Simulation summary

According to r2SCAN, discandium carbide (No. 166) has a unscreened plasma energy of free electrons of 2.31 eV, a least unscreened plasma energy over polarisations of 1.03 eV, a lowest plasmon of 12.61 eV, a sunlight absorbed by an opaque piece of 60 %, a daylight through a 10 nm film of 45 % and a width of hyperbolic range of 0.06 eV. According to r2SCAN, Ca4Pd2Au3 (No. 164) has a unscreened plasma energy of free electrons of 3.85 eV, a least unscreened plasma energy over polarisations of 3.68 eV, a lowest plasmon of 10.33 eV, a plasmonic quality −ε1/ε2 at 633 nm of 0.92, a sunlight absorbed by an opaque piece of 36 % and a daylight through a 10 nm film of 41 %. At the r2SCAN level, La2Ni4GaP3 (No. 115) shows a unscreened plasma energy of free electrons of 3.88 eV, a least unscreened plasma energy over polarisations of 2.92 eV, a lowest plasmon of 15.90 eV, a sunlight absorbed by an opaque piece of 49 %, a daylight through a 10 nm film of 33 % and a width of hyperbolic range of 0.00 eV. At the r2SCAN level, CaLaRhCu (No. 38) shows a unscreened plasma energy of free electrons of 3.53 eV, a least unscreened plasma energy over polarisations of 2.76 eV, a lowest plasmon of 9.31 eV, a plasmonic quality −ε1/ε2 at 633 nm of 0.10, a sunlight absorbed by an opaque piece of 45 % and a daylight through a 10 nm film of 31 %. At the r2SCAN level, Ni5Zn2Si (I4/mmm) shows a unscreened plasma energy of free electrons of 4.78 eV, a least unscreened plasma energy over polarisations of 4.23 eV, a lowest plasmon of 16.48 eV, a plasmonic quality −ε1/ε2 at 633 nm of 0.53, a sunlight absorbed by an opaque piece of 38 % and a daylight through a 10 nm film of 30 %. According to r2SCAN, In2Al (No. 15) has a unscreened plasma energy of free electrons of 8.94 eV, a least unscreened plasma energy over polarisations of 8.78 eV, a lowest plasmon of 11.88 eV, a plasmonic quality −ε1/ε2 at 633 nm of 2.2, a sunlight absorbed by an opaque piece of 11 % and a daylight through a 10 nm film of 12 %. At the r2SCAN+rVV10 level, titanium(II) selenide (No. 11) shows a unscreened plasma energy of free electrons of 2.27 eV, a least unscreened plasma energy over polarisations of 1.40 eV, a lowest plasmon of 20.50 eV, a plasmonic quality −ε1/ε2 at 633 nm of 0.01, a sunlight absorbed by an opaque piece of 53 % and a daylight through a 10 nm film of 42 %. According to r2SCAN, TiNi6Cu (No. 123) has a unscreened plasma energy of free electrons of 3.99 eV, a least unscreened plasma energy over polarisations of 3.87 eV, a lowest plasmon of 11.47 eV, a plasmonic quality −ε1/ε2 at 633 nm of 0.27, a sunlight absorbed by an opaque piece of 34 % and a daylight through a 10 nm film of 13 %.